Calculations on dicalcium cuprate (Immm) with DFT (r2SCAN) yield a compliance coefficient S11 (0 K) of 5.62 1/TPa, a compliance coefficient S22 (0 K) of 4.63 1/TPa, a compliance coefficient S33 (0 K) of 4.88 1/TPa, a compliance coefficient S12 (0 K) of -0.38 1/TPa, a compliance coefficient S13 (0 K) of -0.84 1/TPa and a compliance coefficient S23 (0 K) of -2.05 1/TPa.